Simulation summary

Crystal	Symmetry	Method	Remark	Bulk over shear modulus	Longitudinal sound speed [km/s]	Transverse sound speed [km/s]	Mean sound speed [km/s]	Debye temperature [K]	Minimum lattice thermal conductivity [W/(m K)]
Sr5Ag2Ga	I4/mcm	r2SCAN	metallic, and in good metals electrons carry most of the heat	2.24	3.06	1.62	1.81	164	0.32
La$_{4}$AgO$_{7}$	C2/m	r2SCAN	-	2.30	5.23	2.75	3.07	365	0.95
Ba$_{4}$Pd$_{3}$Cu	Pmm2	r2SCAN	metallic, and in good metals electrons carry most of the heat	2.13	2.76	1.48	1.65	157	0.32
MgPt$_{6}$Sb	P4/mmm	r2SCAN	metallic, and in good metals electrons carry most of the heat	2.97	4.24	2.04	2.30	272	0.74
Ba(O2)2	P21/c	r2SCAN	-	2.03	3.56	1.94	2.16	251	0.63
Ba8Rh3S	R-3m	r²SCAN+rVV10	metallic, and in good metals electrons carry most of the heat	2.04	2.18	1.19	1.32	113	0.21
Sr$_{2}$Ir$_{4}$Sn$_{3}$Sb	P-4m2	r2SCAN	metallic, and in good metals electrons carry most of the heat	3.19	3.95	1.86	2.09	221	0.54
(ClO$_{2}$)SbF$_{6}$	P2/c	r²SCAN+rVV10	-	1.76	3.14	1.78	1.98	246	0.64
La$_{2}$Rh$_{3}$CuP$_{4}$	P-4m2	r2SCAN	metallic, and in good metals electrons carry most of the heat	2.29	5.52	2.90	3.24	376	0.95
C$_{16}$H$_{16}$	P-4n2	r²SCAN+rVV10	-	3.51	3.81	1.73	1.95	288	1.0
C30H34	P-1	r²SCAN+rVV10	-	2.33	3.56	1.86	2.08	304	0.98
W$_{5}$Ge$_{3}$	I4/mcm	r2SCAN	metallic, and in good metals electrons carry most of the heat	2.64	4.96	2.49	2.79	336	0.91
Hf$_{2}$MnAl$_{3}$	P6$_{3}$/mmc	r2SCAN	metallic, and in good metals electrons carry most of the heat	1.20	5.63	3.54	3.89	451	1.1
FeCo$_{2}$B	Pnma	r2SCAN	metallic, and in good metals electrons carry most of the heat	2.08	6.90	3.74	4.17	586	1.8
SrCuGa	P2$_{1}$3	r2SCAN	metallic, and in good metals electrons carry most of the heat	2.92	3.81	1.85	2.08	216	0.51
Ba$_{9}$Sn$_{3}$N$_{2}$	P-3m1	r2SCAN	metallic, and in good metals electrons carry most of the heat	1.38	3.08	1.87	2.06	185	0.34
RhSbSe$_{4}$	C2/m	r²SCAN+rVV10	-	1.58	3.45	2.02	2.24	233	0.51
Ta5NbPt2	P-4m2	r2SCAN	metallic, and in good metals electrons carry most of the heat	2.23	4.75	2.52	2.81	324	0.82
Sr2Pd4Ga3Bi	P-4m2	r2SCAN	metallic, and in good metals electrons carry most of the heat	3.97	3.73	1.62	1.83	197	0.51
Mo$_{12}$Al$_{3}$Si	Pmmm	r2SCAN	metallic, and in good metals electrons carry most of the heat	1.81	6.94	3.92	4.36	526	1.4
MnTe$_{2}$ (manganese ditelluride)	P-3m1	r²SCAN+rVV10	metallic, and in good metals electrons carry most of the heat	2.48	2.90	1.49	1.66	167	0.37
C$_{16}$H$_{12}$N$_{4}$O$_{4}$Zn	C2/c	r²SCAN+rVV10	-	3.03	4.60	2.20	2.48	343	1.1
Sr$_{2}$CeS$_{4}$	Pbam	r²SCAN+rVV10	-	2.06	4.74	2.57	2.87	286	0.62
Sn4Te5	P-3m1	r²SCAN+rVV10	metallic, and in good metals electrons carry most of the heat	2.86	2.85	1.39	1.56	147	0.31